Calculated properties

orthorhombic Sr6AgZn5 [Cmmm]
functional: r²SCAN
ε″ (interband, 3 eV): 4.8
ε″ (interband, 5 eV): 4.6

Rb3KRu2O8 [P-3m1]
functional: r²SCAN
average Bader volume per Rb atom: 26.8 Å^3
average Bader volume per K atom: 17.9 Å^3
average Bader volume per Ru atom: 12.8 Å^3
average Bader volume per O atom: 18.7 Å^3

tetragonal SrRhZnSi2 [I-4m2]
functional: r²SCAN
real permittivity ε′ at 633 nm: -0.45
imaginary part of the relative permittivity at 633 nm: 6.2

triclinic KYGe2Cl8 [P-1]
functional: r²SCAN+rVV10
DOS effective mass md* of the conduction band: 2.6 m_e
effective density of states at the conduction band edge at 300 K: 1e+20 per cm³
energy difference between the first and second conduction bands: 0.14 eV
hole effective mass: 1.7 m_e
hole DOS mass mdh: 2.5 m_e
effective density of states in the valence band at 300 K: 1e+20 per cm³